CaCu₆Ge₂ (space group P4/mmm)
functional: r2SCAN+rVV10
net magnetic moment: 0.00 μB/formula unit

MnNi₄Pt₇ (space group P1̄)
functional: DFT (r2SCAN)
net magnetic moment: 9.92 μB/formula unit

RhCo3Ni2Ga6 (space group I4/mmm)
functional: DFT-PBEsol
remark: doubtful; another spin order may be lower
net magnetic moment: 1.42 μB/formula unit

CuB2O4 (space group P42/mcm)
functional: r2SCAN+U
net magnetic moment: 0.00 μB/formula unit

PrRhCd2 (space group Fm-3m)
functional: r2SCAN+rVV10
remark: 4f moments left out
net magnetic moment: 0.00 μB/formula unit

K₂Cd₃Bi₄ (space group Cmce)
functional: DFT (r2SCAN)
net magnetic moment: 0.00 μB/formula unit

O3-type NaCrS₂
functional: DFT-PBEsol
net magnetic moment: 3.0 μB/formula unit

HgPtCl6 (space group R3)
functional: r2SCAN+rVV10
net magnetic moment: 0.00 μB/formula unit